[r2SCAN+U] Lu2MoO6 in P2/c, No. 13, temperature: 300: lattice thermal conductivity along c at 300 K by the Boltzmann equation in r2SCAN+U = 4.19 W/(m K)
[HSE] substitutional Te on the Si site at the Ti5Si3(0001)/Si(111) interface, sheet concentration of 1.95×10¹⁴ atoms/cm² (remark: another sort of site lies lower; the contact is strongly strained; a lone dopant may differ; an idealized interface; the same calculation in r2SCAN failed its lab check): energy relative to the main interface site (in place of Si, in the interior of Si) = 2.39 eV, energy relative to the main interface site (in place of Si, in the third atomic layer of Si) = 1.06 eV, energy relative to the main interface site (in place of Si, in the first atomic layer of Si) = 0.00 eV, energy relative to the main interface site (in place of Si, in the interior of Ti5Si3) = 0.82 eV
[r2SCAN+rVV10 and r2SCAN] SrAl2As2 in R-3m, No. 166: electron Frohlich coupling = 0.463, electron polaron binding = 14 meV, electron polaron mass = 0.37 m_e, hole Frohlich coupling = 0.314, hole polaron binding = 9.6 meV, hole polaron mass = 0.19 m_e
[r2SCAN+rVV10] Cs4Ru2OCl10 in Pbca: electron density of states mass = 23 m_e, effective density of conduction states at 300 K = 2.8e+21 per cm³, distance to the next conduction band = 0.00 eV, hole mass = 17 m_e, hole density of states mass = 7.7 m_e, effective density of valence states at 300 K = 5.3e+20 per cm³